Computed values

1. Sr2CaPd9 in R-3m: r2SCAN meta-GGA states at the Fermi level per eV per atom of its element (Sr 4d) 0.13, states at the Fermi level per eV per atom of its element (Ca 3d) 0.12, states at the Fermi level per eV per atom of its element (Pd 4d) 0.95
2. LaCu3Ga2 in Cmmm: r2SCAN meta-GGA states at the Fermi level per eV per atom of its element (La 5d) 0.69, states at the Fermi level per eV per atom of its element (La 4f) 0.096, states at the Fermi level per eV per atom of its element (Cu 3d) 0.10, states at the Fermi level per eV per atom of its element (Ga 4s) 0.035, states at the Fermi level per eV per atom of its element (Ga 4p) 0.42
3. CuAl2 in I4/mmm: r2SCAN meta-GGA states at the Fermi level per eV per atom of its element (Cu 3d) 0.097, states at the Fermi level per eV per atom of its element (Al 3p) 0.27
4. ScNiRuAl in #216: r2SCAN meta-GGA states at the Fermi level per eV per atom of its element (Sc 3d) 0.16, states at the Fermi level per eV per atom of its element (Ni 3d) 0.20, states at the Fermi level per eV per atom of its element (Ru 4d) 0.16, states at the Fermi level per eV per atom of its element (Al 3p) 0.11
5. Mn₂CoAl in #99: r2SCAN meta-GGA states at the Fermi level per eV per atom of its element (Mn 3d) 0.64, states at the Fermi level per eV per atom of its element (Co 3d) 0.25, states at the Fermi level per eV per atom of its element (Al 3p) 0.16
6. Zr₄Ir₂In₅ in #10: r2SCAN meta-GGA states at the Fermi level per eV per atom of its element (Zr 4d) 0.49, states at the Fermi level per eV per atom of its element (Ir 5d) 0.37, states at the Fermi level per eV per atom of its element (In 5s) 0.029, states at the Fermi level per eV per atom of its element (In 5p) 0.18
7. Cr₃Fe₃SiAs₂ in #189: r2SCAN meta-GGA states at the Fermi level per eV per atom of its element (Cr 3d) 0.75, states at the Fermi level per eV per atom of its element (Fe 3d) 0.72, states at the Fermi level per eV per atom of its element (Si 3p) 0.14, states at the Fermi level per eV per atom of its element (As 4s) 0.025, states at the Fermi level per eV per atom of its element (As 4p) 0.17
8. Nb₂Cr₃Ir in #194: r2SCAN meta-GGA states at the Fermi level per eV per atom of its element (Nb 4d) 0.97, states at the Fermi level per eV per atom of its element (Cr 3d) 0.72, states at the Fermi level per eV per atom of its element (Ir 5d) 0.42
9. Sn₂GeAsP₂ in #42: r2SCAN meta-GGA states at the Fermi level per eV per atom of its element (P 3p) 0.15
10. CaPd₂Bi in #59: r2SCAN meta-GGA states at the Fermi level per eV per atom of its element (Ca 3d) 0.30, states at the Fermi level per eV per atom of its element (Pd 4d) 0.32, states at the Fermi level per eV per atom of its element (Bi 6s) 0.041, states at the Fermi level per eV per atom of its element (Bi 6p) 0.64
11. Zr₂Ru₅InB₂ in #127: r2SCAN meta-GGA states at the Fermi level per eV per atom of its element (Zr 4d) 0.48, states at the Fermi level per eV per atom of its element (Ru 4d) 0.89, states at the Fermi level per eV per atom of its element (In 5s) 0.006, states at the Fermi level per eV per atom of its element (In 5p) 0.19, states at the Fermi level per eV per atom of its element (B 2p) 0.098
12. Au₅AlSn₂ in #12: r2SCAN meta-GGA states at the Fermi level per eV per atom of its element (Au 5d) 0.079, states at the Fermi level per eV per atom of its element (Al 3p) 0.37, states at the Fermi level per eV per atom of its element (Sn 5s) 0.093, states at the Fermi level per eV per atom of its element (Sn 5p) 0.43
13. BaSrIrSi in #160: r²SCAN+rVV10 states at the Fermi level per eV per atom of its element (Ba 5d) 0.85, states at the Fermi level per eV per atom of its element (Sr 4d) 0.65, states at the Fermi level per eV per atom of its element (Ir 5d) 0.72, states at the Fermi level per eV per atom of its element (Si 3p) 0.69
14. Mn3Sn2 in R-3m: r2SCAN meta-GGA states at the Fermi level per eV per atom of its element (Mn 3d) 0.79, states at the Fermi level per eV per atom of its element (Sn 5s) 0.031, states at the Fermi level per eV per atom of its element (Sn 5p) 0.27
15. Sr₂Ir₄GaSi₃ in #115: r2SCAN meta-GGA states at the Fermi level per eV per atom of its element (Sr 4d) 0.32, states at the Fermi level per eV per atom of its element (Ir 5d) 0.34, states at the Fermi level per eV per atom of its element (Ga 4s) 0.062, states at the Fermi level per eV per atom of its element (Ga 4p) 0.34, states at the Fermi level per eV per atom of its element (Si 3p) 0.28
16. LaHfAs₂ in #166: r2SCAN meta-GGA states at the Fermi level per eV per atom of its element (La 5d) 0.43, states at the Fermi level per eV per atom of its element (La 4f) 0.13, states at the Fermi level per eV per atom of its element (Hf 5d) 0.74, states at the Fermi level per eV per atom of its element (As 4s) 0.005, states at the Fermi level per eV per atom of its element (As 4p) 0.10
17. MnFe₂Ir₅ in #55: r2SCAN meta-GGA states at the Fermi level per eV per atom of its element (Mn 3d) 0.32, states at the Fermi level per eV per atom of its element (Fe 3d) 0.54, states at the Fermi level per eV per atom of its element (Ir 5d) 0.63
18. ScRh₃Si₇ in #167: r2SCAN meta-GGA states at the Fermi level per eV per atom of its element (Sc 3d) 0.18, states at the Fermi level per eV per atom of its element (Rh 4d) 0.11, states at the Fermi level per eV per atom of its element (Si 3p) 0.081
19. ZrMn5Al7 in Cm: r2SCAN meta-GGA states at the Fermi level per eV per atom of its element (Zr 4d) 0.84, states at the Fermi level per eV per atom of its element (Mn 3d) 0.83, states at the Fermi level per eV per atom of its element (Al 3p) 0.22
20. C20H28AuS6 in P-1: r²SCAN+rVV10 states at the Fermi level per eV per atom of its element (Au 5d) 0.095, states at the Fermi level per eV per atom of its element (C 2p) 0.070, states at the Fermi level per eV per atom of its element (H 1s) 0.001, states at the Fermi level per eV per atom of its element (S 3p) 0.30
21. Ba₂Pd₃GaSn₄ in #115: r2SCAN meta-GGA states at the Fermi level per eV per atom of its element (Ba 5d) 0.44, states at the Fermi level per eV per atom of its element (Pd 4d) 0.23, states at the Fermi level per eV per atom of its element (Ga 4s) 0.076, states at the Fermi level per eV per atom of its element (Ga 4p) 0.23, states at the Fermi level per eV per atom of its element (Sn 5s) 0.052, states at the Fermi level per eV per atom of its element (Sn 5p) 0.48